Computed values

Rb2Sr(CO3)2 [R-3m] | DFT-r2SCAN | conventional cell volume (hexagonal axes, Z = 3): 522.7 Å³
Al8C3Si3 [C2/m] | DFT-PBEsol | conventional cell volume (28 atoms): 432.5 Å³ | volume per atom: 15.45 Å³
Ru2GaB2 [I4/mmm] | DFT-r2SCAN | unit cell volume (10 atoms): 107.8 Å³
galena (PbS) [Fm-3m] | vdW-DF-cx | unit cell volume: 212.0 Å³ | number of atoms in the cell: 8 | volume per atom: 26.50 Å³
rhombohedral La2MnNiO6 | DFT-PBEsol | unit cell volume (hexagonal axes, Z = 3): 337.6 Å³
Na2O [Pn-3m] | DFT (LDA) | volume of the unit cell (6 atoms): 118.6 Å³ | volume per atom: 19.77 Å³
Ti2SbBi [R-3m] | SOGGA | volume of the conventional unit cell (hexagonal axes): 260.9 Å³ | number of atoms in the cell: 12
Ni8O9 [Cm] | r2SCAN+U | cell volume: 320.3 Å³ | number of atoms in the cell: 34
Ca2LaAlO [P4/mmm] | AM05 | unit cell volume (5 atoms): 115.1 Å³
Pd3NiSi4 [R3] | MACE-MPA-0 (machine-learned potential) | unit cell volume (hexagonal axes): 322.8 Å³ | number of formula units Z: 3
NaAu3S2 [C2/m] | DFT-PBE | unit cell volume (Z = 4): 595.5 Å³
NaNb2O5 [Cmmm] | DFT-PBEsol | cell volume (Z = 2): 194.0 Å³
KScTi2O6 [P4/mmm] | MACE-MPA-0 (machine-learned potential) | unit cell volume: 115.7 Å³ | number of formula units Z: 1
La6NiAl2 [Immm] | DFT-r2SCAN | unit cell volume (36 atoms): 1101 Å³ | volume per atom: 30.57 Å³
Mg2SbN3 [Cmcm] | HSE06+D3 | cell volume V (24 atoms): 292.3 Å³
CoNi2Fe [P4/mmm] | DFT-PBE | volume of the conventional unit cell (Z = 1): 44.38 Å³ | volume per atom: 11.10 Å³
Si2As2O [Cmc21] | MACE-MPA-0 (machine-learned potential) | unit-cell volume: 424.2 Å³ | number of atoms in the cell: 20 | volume per atom: 21.21 Å³
Sr2TiNbO6 [P4/mmm] | vdW-DF-cx | unit-cell volume: 125.0 Å³ | number of atoms in the cell: 10 | volume per atom: 12.50 Å³
YLuAl6O12 [P1] | SevenNet-l3i5 (machine-learned potential) | cell volume (20 atoms): 224.5 Å³ | volume per atom: 11.22 Å³
MoMnSb2 [P-3m1] | r2SCAN+rVV10 | unit cell volume (Z = 20): 1798 Å³
ScPt5Al2 [I4/mmm] | DFT-r2SCAN | volume of the unit cell (Z = 2): 241.9 Å³
Ag3Si [C2/m] | DFT-HSE06 | unit-cell volume (Z = 4): 271.0 Å³
Cs12KAu4 [Im-3] | DFT-r2SCAN | cell volume V: 2675 Å³ | number of formula units Z: 2
InSb3Se2Te4 [R3m] | rVV10 | volume of the conventional unit cell (hexagonal axes): 951.9 Å³ | number of formula units Z: 3 | volume per atom: 31.73 Å³
ZrSe2I2 [C2/m] | r2SCAN+rVV10 | cell volume: 652.8 Å³ | number of formula units Z: 4
TiW2O6 [P-421m] | r2SCAN+U | volume of the conventional unit cell (72 atoms): 812.2 Å³
BaIr [P63/mmc] | DFT-r2SCAN | conventional cell volume: 121.0 Å³ | number of atoms in the cell: 4
Ca3Al2Si2 [Immm] | CHGNet 0.3.0 (machine-learned potential) | unit cell volume (14 atoms): 340.0 Å³
Zr4CN3 [I4/mmm] | DFT-PBEsol | unit-cell volume (16 atoms): 192.5 Å³
MoReS4 [Pmma] | PBE+D3(BJ) | unit cell volume: 204.2 Å³ | number of atoms in the cell: 12
HgPbZn8Se6Te4 [C2] | DFT-HSE06 | volume of the unit cell: 1095 Å³ | number of formula units Z: 2 | volume per atom: 27.36 Å³
Ba3Ti4O9 [C2] | r2SCAN+U | volume of the unit cell (32 atoms): 433.0 Å³